Calculated properties

* AlScN2 (P4/mmm): r²SCAN unit cell volume 40.21 Å³, number of formula units Z 1